1. Ba2BiO6V (#36): r2SCAN largest coupling of a longitudinal thickness vibration 0.7 %, largest longitudinal piezoelectric strain coefficient 3.9 pC/N, largest longitudinal piezoelectric stress coefficient 0.34 C/m², largest transverse coefficient e31,f of a clamped film 0.43 C/m², largest longitudinal piezoelectric voltage coefficient 34.0 mV m/N, largest harvesting figure e31,f²/ε 1.7 GPa
2. NaPZn (#198): r2SCAN+rVV10 largest coupling of a longitudinal thickness vibration 0.7 %, largest longitudinal piezoelectric strain coefficient 4.8 pC/N, largest longitudinal piezoelectric stress coefficient 0.26 C/m², largest longitudinal piezoelectric voltage coefficient 42.5 mV m/N, hydrostatic piezoelectric coefficient 0.0 pC/N, largest piezoelectric shear coefficient 8.3 pC/N
3. sodium thioarsenate (#217): r2SCAN largest coupling of a longitudinal thickness vibration 29.9 %, largest longitudinal piezoelectric stress coefficient 1.12 C/m², hydrostatic piezoelectric coefficient 0.0 pC/N, largest coupling of a shear thickness vibration 84.2 %
4. Li2PO2N (Cmc21): r2SCAN largest coupling of a longitudinal thickness vibration 4.9 %, largest longitudinal piezoelectric strain coefficient 5.0 pC/N, largest longitudinal piezoelectric stress coefficient 0.90 C/m², largest transverse coefficient e31,f of a clamped film 0.61 C/m², largest longitudinal piezoelectric voltage coefficient 67.0 mV m/N, largest harvesting figure e31,f²/ε 5.2 GPa